Calculated properties

r2SCAN+U predicts that Sn₂FeMgO₆ [No. 1] has a calculated direct band gap of 1.17 eV. HSE predicts that AlHg₂AgS₄ [No. 121] has a calculated direct band gap of 1.57 eV, a calculated band gap with SOC of 1.54 eV and a calculated minimum direct band gap with spin-orbit coupling of 1.57 eV.